Computed values

Calculations on Ag3Sn2Si3P6 (I-43m) with r2SCAN with spin–orbit coupling yield a valence spin splitting of 2 meV and a conduction spin splitting of 1 meV.

Calculations on PO2 (P2_1/m, #11) with r2SCAN with spin–orbit coupling yield a valence spin splitting of 0.00 meV, a valence spin splitting coefficient α of 0.00 eV Å, a conduction spin splitting of 0.00 meV and a conduction spin splitting coefficient α of 0.00 eV Å.

With r2SCAN with spin–orbit coupling, we obtain for ordered Rb0.5K0.5BaBr3 (R3, #146) a valence spin splitting of 0.00 meV and a conduction spin splitting of 0.00 meV.

Calculations on bismuth metasilicate (Pnma, #62) with r2SCAN with spin–orbit coupling yield a valence spin splitting of 0.00 meV, a valence spin splitting coefficient α of 0.00 eV Å, a conduction spin splitting of 0.00 meV and a conduction spin splitting coefficient α of 0.00 eV Å.

Calculations on LuTa3O9 (Pnma, #62) with r2SCAN with spin–orbit coupling yield a valence spin splitting of 0.00 meV, a valence spin splitting coefficient α of 0.00 eV Å, a conduction spin splitting of 0.00 meV and a conduction spin splitting coefficient α of 0.00 eV Å.

With r2SCAN with spin–orbit coupling, we obtain for Cs2Rb3NaCl6 (C2/m) a valence spin splitting of 0.00 meV, a valence spin splitting coefficient α of 0.00 eV Å, a conduction spin splitting of 0.00 meV and a conduction spin splitting coefficient α of 0.00 eV Å.

With r2SCAN with spin–orbit coupling, we obtain for C15H14F2N2O (P2_12_12, #18) a valence spin splitting of 0.00 meV and a conduction spin splitting of 0.00 meV.

Calculations on KY(SeO3)2 (Pnma, #62) with r2SCAN with spin–orbit coupling yield a valence spin splitting of 0.00 meV, a valence spin splitting coefficient α of 0.00 eV Å, a conduction spin splitting of 0.00 meV and a conduction spin splitting coefficient α of 0.00 eV Å.

Calculations on Cs3Cu3As2 (R-3m, #166) with r2SCAN with spin–orbit coupling yield a valence spin splitting of 0.00 meV, a valence spin splitting coefficient α of 0.00 eV Å, a conduction spin splitting of 0.00 meV and a conduction spin splitting coefficient α of 0.00 eV Å.

Calculations on Na2TiPoO6 (R3, #146) with r2SCAN with spin–orbit coupling yield a valence spin splitting of 12 meV and a conduction spin splitting of 0.00 meV.

Calculations on CsRbMgF4 (I4mm, #107) with r2SCAN with spin–orbit coupling yield a valence spin splitting of 0.00 meV and a conduction spin splitting of 0.00 meV.

Calculations on RbCoC4O4 (C2/c, #15) with r2SCAN with spin–orbit coupling yield a valence spin splitting of 0.00 meV, a valence spin splitting coefficient α of 0.00 eV Å, a conduction spin splitting of 0.00 meV and a conduction spin splitting coefficient α of 0.00 eV Å.

With r2SCAN with spin–orbit coupling, we obtain for Tl2PbBr2F2 (I4/mmm) a valence spin splitting of 0.00 meV, a valence spin splitting coefficient α of 0.00 eV Å, a conduction spin splitting of 0.00 meV and a conduction spin splitting coefficient α of 0.00 eV Å.

With r2SCAN with spin–orbit coupling, we obtain for Y6SeO12 (R-3, #148) a valence spin splitting of 0.00 meV, a valence spin splitting coefficient α of 0.00 eV Å, a conduction spin splitting of 0.00 meV and a conduction spin splitting coefficient α of 0.00 eV Å.

With r2SCAN with spin–orbit coupling, we obtain for CsMgGaBr4 (P2_1/m, #11) a valence spin splitting of 0.00 meV, a valence spin splitting coefficient α of 0.00 eV Å, a conduction spin splitting of 0.00 meV and a conduction spin splitting coefficient α of 0.00 eV Å.

With r2SCAN with spin–orbit coupling, we obtain for α-cesium hydrogen fluoride a valence spin splitting of 0.00 meV, a valence spin splitting coefficient α of 0.00 eV Å, a conduction spin splitting of 0.00 meV and a conduction spin splitting coefficient α of 0.00 eV Å.

With r2SCAN with spin–orbit coupling, we obtain for ordered BiSeI0.5Cl0.5 (P3m1, #156) a valence spin splitting of 87 meV, a conduction spin splitting of 170 meV and a conduction spin splitting coefficient α of 1.7 eV Å.

With r2SCAN with spin–orbit coupling, we obtain for ordered MoSe1.5S0.5 (P-6m2, #187) a valence spin splitting of 0.00 meV and a conduction spin splitting of 3 meV.

Calculations on Ra2AcNbO6 (C2/m, #12) with r2SCAN with spin–orbit coupling yield a valence spin splitting of 0.00 meV, a valence spin splitting coefficient α of 0.00 eV Å, a conduction spin splitting of 0.00 meV and a conduction spin splitting coefficient α of 0.00 eV Å.

With r2SCAN with spin–orbit coupling, we obtain for Ca2SnSe4 (Cmmm, #65) a valence spin splitting of 0.00 meV, a valence spin splitting coefficient α of 0.00 eV Å, a conduction spin splitting of 0.00 meV and a conduction spin splitting coefficient α of 0.00 eV Å.

With r2SCAN with spin–orbit coupling, we obtain for NaCaVO4 (Cmcm, #63) a valence spin splitting of 0.00 meV, a valence spin splitting coefficient α of 0.00 eV Å, a conduction spin splitting of 0.00 meV and a conduction spin splitting coefficient α of 0.00 eV Å.

Calculations on SrI2·2H2O (C2/c, #15) with r2SCAN with spin–orbit coupling yield a valence spin splitting of 0.00 meV, a valence spin splitting coefficient α of 0.00 eV Å, a conduction spin splitting of 0.00 meV and a conduction spin splitting coefficient α of 0.00 eV Å.

With r2SCAN with spin–orbit coupling, we obtain for β-gallium oxide hydroxide (Pmn2_1, #31) a valence spin splitting of 8 meV and a conduction spin splitting of 0.00 meV.

With r2SCAN with spin–orbit coupling, we obtain for HgZr(AsO4)2 (C2/m, #12) a valence spin splitting of 0.00 meV, a valence spin splitting coefficient α of 0.00 eV Å, a conduction spin splitting of 0.00 meV and a conduction spin splitting coefficient α of 0.00 eV Å.

Calculations on ordered Rb0.375K0.5Na0.125Cl (R-3m, #166) with r2SCAN with spin–orbit coupling yield a valence spin splitting of 0.00 meV, a valence spin splitting coefficient α of 0.00 eV Å, a conduction spin splitting of 0.00 meV and a conduction spin splitting coefficient α of 0.00 eV Å.

With r2SCAN with spin–orbit coupling, we obtain for chlorine monofluoride (P2_1/c, #14) a valence spin splitting of 0.00 meV, a valence spin splitting coefficient α of 0.00 eV Å, a conduction spin splitting of 0.00 meV and a conduction spin splitting coefficient α of 0.00 eV Å.

Calculations on BiSbO3 (R-3) with r2SCAN with spin–orbit coupling yield a valence spin splitting of 0.00 meV, a valence spin splitting coefficient α of 0.00 eV Å, a conduction spin splitting of 0.00 meV and a conduction spin splitting coefficient α of 0.00 eV Å.

Calculations on C12H15N3O7S (P2_1, #4) with r2SCAN with spin–orbit coupling yield a valence spin splitting of 0.00 meV and a conduction spin splitting of 0.00 meV.

Calculations on MgP8N14 (Cmcm, #63) with r2SCAN with spin–orbit coupling yield a valence spin splitting of 0.00 meV, a valence spin splitting coefficient α of 0.00 eV Å, a conduction spin splitting of 0.00 meV and a conduction spin splitting coefficient α of 0.00 eV Å.

Calculations on corundum-type Mg4Nb2O9 with r2SCAN with spin–orbit coupling yield a valence spin splitting of 0.00 meV, a valence spin splitting coefficient α of 0.00 eV Å, a conduction spin splitting of 0.00 meV and a conduction spin splitting coefficient α of 0.00 eV Å.

With r2SCAN with spin–orbit coupling, we obtain for Cs2ThAt6 (Fm-3m, #225) a valence spin splitting of 0.00 meV, a valence spin splitting coefficient α of 0.00 eV Å, a conduction spin splitting of 0.00 meV and a conduction spin splitting coefficient α of 0.00 eV Å.

With r2SCAN with spin–orbit coupling, we obtain for thallium lead triiodide (Cmcm, #63) a valence spin splitting of 0.00 meV, a valence spin splitting coefficient α of 0.00 eV Å, a conduction spin splitting of 0.00 meV and a conduction spin splitting coefficient α of 0.00 eV Å.